{"compound": "tetragonal USbAs", "space_group": "#129", "method": "AM05", "density of states N(E) averaged over approximately E_F ± 0.2 eV [states/eV per atom]": 2.339, "degree of spin polarisation around E_F [%]": 78.47, "largest atomic spin magnetic moment [μB]": 1.388}
{"compound": "tetragonal GaCoGe", "space_group": "#129", "system": "biaxial ε_∥ = +2.4%, (001) plane", "method": "rSCAN", "density of states N(E) averaged over approximately E_F ± 0.2 eV [states/eV per atom]": 0.324, "degree of spin polarisation around E_F [%]": 7.26, "largest atomic spin magnetic moment [μB]": 0.769}
{"compound": "orthorhombic VTiGe₄", "space_group": "#22", "system": "biaxial ε_∥ = +2.4%, (001) plane", "method": "DFT-r2SCAN", "density of states N(E) averaged over approximately E_F ± 0.2 eV [states/eV per atom]": 0.453, "ΔE vs. the undeformed cell [meV/atom]": 11.61, "mean in-plane stress (negative in compression) [GPa]": 4.994}
{"compound": "trigonal VWTiC₃", "space_group": "#156", "method": "rev-vdW-DF2", "density of states N(E) averaged over approximately E_F ± 0.2 eV [states/eV per atom]": 0.479}
{"compound": "cubic Si₄C₃Ge", "space_group": "#215", "system": "biaxial ε_∥ = +1%, (001) plane", "method": "TPSS", "density of states N(E) averaged over approximately E_F ± 0.2 eV [states/eV per atom]": 0.135}
{"compound": "tetragonal Cd₃SnSe₄", "space_group": "#139", "system": "biaxial ε_∥ = -3%, (001) plane", "method": "DFT-HSE06", "density of states N(E) averaged over approximately E_F ± 0.2 eV [states/eV per atom]": 0.114}
{"compound": "orthorhombic CuMnY₂Si₄", "space_group": "#38", "method": "MS-B86bl", "density of states N(E) averaged over approximately E_F ± 0.2 eV [states/eV per atom]": 0.457, "degree of spin polarisation around E_F [%]": -28.03, "largest atomic spin magnetic moment [μB]": 2.135}
{"compound": "rhombohedral In₃Te₄", "space_group": "#166", "system": "under uniaxial strain of +0.75% in the [11̄00] direction", "method": "r²SCAN+D3(BJ)-ATM+SOC", "density of states N(E) averaged over approximately E_F ± 0.2 eV [states/eV per atom]": 0.204}